Calculated properties

With r2SCAN+rVV10, we obtain for a-Ga0.15Ge0.09As0.2Te0.56 (remark: a learned potential made the glass) a lattice vibrational entropy at room temperature of 5.39 k_B per atom and a zero point energy EZP of 22.3 meV atom⁻¹.
Calculations on a-BaO–Bi2O3–SiO2 (32.9 mol% BaO, 13.3 mol% Bi2O3, 53.8 mol% SiO2) with r2SCAN+rVV10 (remark: a learned potential made the glass) yield a lattice vibrational entropy at room temperature of 2.67 k_B per atom and a zero point energy EZP of 76.2 meV atom⁻¹.
Calculations on amorphous As21Ge5Te74 with r2SCAN+rVV10 (remark: a learned potential made the glass) yield a lattice vibrational entropy at room temperature of 5.87 k_B per atom and a zero point energy EZP of 19.0 meV atom⁻¹.
With r2SCAN+rVV10, we obtain for a-Si0.75La0.11Mg0.08K0.06O1.775 (remark: a learned potential made the glass) a lattice vibrational entropy at room temperature of 1.96 k_B per atom and a zero point energy EZP of 95.0 meV atom⁻¹.
Calculations on a-Hf0.59La0.32Sr0.09O1.75 with r2SCAN+rVV10 (remark: a learned potential made the glass) yield a lattice vibrational entropy at room temperature of 2.77 k_B per atom and a zero point energy EZP of 60.0 meV atom⁻¹.
With r2SCAN+rVV10, we obtain for a-Si0.84Sr0.16O1.84 (remark: a learned potential made the glass) a lattice vibrational entropy at room temperature of 1.90 k_B per atom and a zero point energy EZP of 98.2 meV atom⁻¹.
With r2SCAN+rVV10, we obtain for amorphous Sb39Se28S19Te14 (remark: a learned potential made the glass) a lattice vibrational entropy at room temperature of 5.29 k_B per atom and a zero point energy EZP of 23.6 meV atom⁻¹.
With r2SCAN+rVV10, we obtain for a-Hf0.57W0.38La0.05O2.355 (remark: a learned potential made the glass) a lattice vibrational entropy at room temperature of 2.55 k_B per atom and a zero point energy EZP of 70.5 meV atom⁻¹.
With r²SCAN, we obtain for amorphous Fe83P17 (remark: a learned potential made the glass; some cells are partly ordered) a lattice vibrational entropy at room temperature of 3.39 k_B per atom and a zero point energy EZP of 39.7 meV atom⁻¹.
With r2SCAN+rVV10, we obtain for amorphous Ge48Sb14Te38 (remark: a learned potential made the glass) a lattice vibrational entropy at room temperature of 5.28 k_B per atom and a zero point energy EZP of 22.7 meV atom⁻¹.
Calculations on a-Zr0.67Hf0.25Ta0.08O2.04 with r2SCAN+rVV10 (remark: a learned potential made the glass) yield a lattice vibrational entropy at room temperature of 2.33 k_B per atom and a zero point energy EZP of 68.3 meV atom⁻¹.
With r2SCAN+rVV10, we obtain for a-Hf0.53Ba0.35Zr0.12O1.65 (remark: a learned potential made the glass) a lattice vibrational entropy at room temperature of 2.91 k_B per atom and a zero point energy EZP of 59.1 meV atom⁻¹.
Calculations on amorphous Nb93Si7 oxide with r2SCAN+rVV10 (remark: a learned potential made the glass) yield a lattice vibrational entropy at room temperature of 2.32 k_B per atom and a zero point energy EZP of 73.5 meV atom⁻¹.
With r2SCAN+rVV10, we obtain for amorphous Sb39Ge22Te39 (remark: a learned potential made the glass) a lattice vibrational entropy at room temperature of 5.69 k_B per atom and a zero point energy EZP of 19.4 meV atom⁻¹.
Calculations on amorphous Hf36Al35Zr29 oxynitride with 38% N with r2SCAN+rVV10 (remark: a learned potential made the glass) yield a lattice vibrational entropy at room temperature of 2.14 k_B per atom and a zero point energy EZP of 75.3 meV atom⁻¹.
Calculations on amorphous Sb34In11Te55 with r2SCAN+rVV10 (remark: a learned potential made the glass) yield a lattice vibrational entropy at room temperature of 6.01 k_B per atom and a zero point energy EZP of 17.1 meV atom⁻¹.
With r2SCAN+rVV10, we obtain for a-Ge0.35Te0.65 (remark: a learned potential made the glass) a lattice vibrational entropy at room temperature of 5.64 k_B per atom and a zero point energy EZP of 20.2 meV atom⁻¹.
Calculations on Co0.38Ni0.32B0.3 metallic glass with r²SCAN (remark: a learned potential made the glass) yield a lattice vibrational entropy at room temperature of 2.80 k_B per atom and a zero point energy EZP of 54.4 meV atom⁻¹.
Calculations on Zr0.62Nb0.22Si0.06P0.1 metallic glass with r²SCAN (remark: a learned potential made the glass) yield a lattice vibrational entropy at room temperature of 4.16 k_B per atom and a zero point energy EZP of 30.7 meV atom⁻¹.
Calculations on a-Ti0.35Te0.65O2 with r2SCAN+rVV10 (remark: a learned potential made the glass) yield a lattice vibrational entropy at room temperature of 2.62 k_B per atom and a zero point energy EZP of 65.9 meV atom⁻¹.
With r2SCAN+rVV10, we obtain for a-Al0.78P0.22O1.72 (remark: a learned potential made the glass) a lattice vibrational entropy at room temperature of 1.62 k_B per atom and a zero point energy EZP of 96.7 meV atom⁻¹.
With r2SCAN+rVV10, we obtain for a-Bi0.7Nb0.14Ta0.09Ti0.07O1.765 (remark: a learned potential made the glass) a lattice vibrational entropy at room temperature of 3.15 k_B per atom and a zero point energy EZP of 56.5 meV atom⁻¹.
Calculations on a-Si0.6Al0.4O1.8 with r2SCAN+rVV10 (remark: a learned potential made the glass) yield a lattice vibrational entropy at room temperature of 1.70 k_B per atom and a zero point energy EZP of 99.5 meV atom⁻¹.
With r2SCAN+rVV10, we obtain for a-Ti0.82Ba0.18O1.82 (remark: a learned potential made the glass) a lattice vibrational entropy at room temperature of 2.31 k_B per atom and a zero point energy EZP of 70.8 meV atom⁻¹.
Calculations on a-Ge0.42Te0.58 with r2SCAN+rVV10 (remark: a learned potential made the glass) yield a lattice vibrational entropy at room temperature of 5.56 k_B per atom and a zero point energy EZP of 20.4 meV atom⁻¹.
With r2SCAN+rVV10, we obtain for amorphous silicon calcium oxynitride (Ca/(Si+Ca) = 0.11, N/(N+O) = 0.52) (remark: a learned potential made the glass) a lattice vibrational entropy at room temperature of 1.47 k_B per atom and a zero point energy EZP of 105 meV atom⁻¹.
With r2SCAN+rVV10, we obtain for a-Zn0.32Al0.31In0.28Sn0.09O1.385 (remark: a learned potential made the glass) a lattice vibrational entropy at room temperature of 2.38 k_B per atom and a zero point energy EZP of 70.3 meV atom⁻¹.
With r2SCAN+rVV10, we obtain for a-Sb0.4Se0.38S0.22 (remark: a learned potential made the glass) a lattice vibrational entropy at room temperature of 5.10 k_B per atom and a zero point energy EZP of 25.3 meV atom⁻¹.
With r2SCAN+rVV10, we obtain for a-Ge0.44Si0.21Te0.23Se0.12 (remark: a learned potential made the glass) a lattice vibrational entropy at room temperature of 4.37 k_B per atom and a zero point energy EZP of 32.9 meV atom⁻¹.
Calculations on amorphous Ge31Sb16Se53 with r2SCAN+rVV10 (remark: a learned potential made the glass) yield a lattice vibrational entropy at room temperature of 5.03 k_B per atom and a zero point energy EZP of 24.8 meV atom⁻¹.
Calculations on amorphous Mg38Al31Si31 oxide with r2SCAN+rVV10 (remark: a learned potential made the glass) yield a lattice vibrational entropy at room temperature of 1.74 k_B per atom and a zero point energy EZP of 90.4 meV atom⁻¹.
With r2SCAN+rVV10, we obtain for amorphous Si87Ba13 oxynitride with 55% N (remark: a learned potential made the glass) a lattice vibrational entropy at room temperature of 1.64 k_B per atom and a zero point energy EZP of 102 meV atom⁻¹.